DFT results

With r²SCAN+rVV10, we obtain for As30Te30Ge20Sb20 glass (remark: a learned potential made the glass) a mass density ρm of 5.42 g/cc. With MACE-MPA-0 (machine-learned potential), we obtain for BaAu2SiS3Se (P1, no. 1) a shear modulus (VRH average) of 6.28 GPa, a polycrystalline Young's modulus (Hill) of 17.00 GPa, a Poisson's ratio (Voigt–Reuss–Hill average) of 0.352, a longitudinal wave speed cL in a polycrystal of 2.212 km s⁻¹, a polycrystalline transverse sound velocity of 1.057 km s⁻¹ and an elastic-constant Debye temperature TD of 117.8 K. Calculations on CuInSiTe4 (I-4, no. 82) with DFT (r2SCAN) yield a maximum directional lattice thermal conductivity at 300 K from the Boltzmann transport equation with r2SCAN of 5.32 W/(m·K). Calculations on HfTi2Ni2Pd2As4 (Pm, no. 6) with DFT (r2SCAN) yield a second-order elastic constant C44 of 69.7 GPa, a second-order elastic constant C55 of 51.4 GPa, a second-order elastic constant C66 of 71.0 GPa, a second-order elastic constant C15 of 1.0 GPa, a second-order elastic constant C25 of 3.0 GPa and a second-order elastic constant C35 of 2.8 GPa.